DFT results

Compound, Symmetry, Method, ΔE_hull [meV per atom], Cohesive energy of the solid [eV/atom], D(E_F) [per eV per atom], Bare electronic specific heat coefficient γ [mJ/(mol K²)], ρ [g/cm³]
Mg3Cu7Zn2, R-3m, DFT-r2SCAN, 40, 3.05, 0.38, 10.8, 6.34
Cs4TlCe3Se8, R-3m, r²SCAN+rVV10, 39, 4.20, 1.11, 42.1, 5.41